Computed values

| Formula | Functional | Volume of the unit cell (hexagonal axes) [Å³] | Number of formula units Z |
|---|---|---|---|
| rhombohedral Sb$_{2}$Te$_{3}$ | LDA | 460.8 | 3 |